Calculated properties

Crystal & Space group & Functional & Result \\
\hline
Ti₂Al₂BiY₂RbO₁₂ & Cm & r²SCAN & volume of the unit cell 450.8 Å³; number of atoms in the cell 40 \\
geikielite (MgTiO3) & R-3 & r²SCAN & volume of the unit cell (hexagonal axes, 30 atoms) 306.0 Å³; volume per atom 10.20 Å³ \\
VCuTl₂O₄ & P2₁ & PBE+U & volume of the unit cell 316.0 Å³; number of atoms in the cell 16 \\
In₄Eu₃Si₆ & P3̄m1 & PBE+U & volume of the unit cell (13 atoms) 324.3 Å³ \\
ScTaO4 & I-4m2 & r²SCAN & volume of the unit cell (Z = 2) 157.8 Å³ \\
Sn3Pb4Si3 & Imm2 & r²SCAN & volume of the unit cell 651.7 Å³; number of formula units Z 2 \\
AuRhCa₂N & P4/mmm & GGA-PBEsol & volume of the unit cell (5 atoms) 92.15 Å³; volume per atom 18.43 Å³ \\
γ-copper monoiodide & - & GGA-PBE & volume of the unit cell 224.7 Å³; number of formula units Z 4; volume per atom 28.09 Å³ \\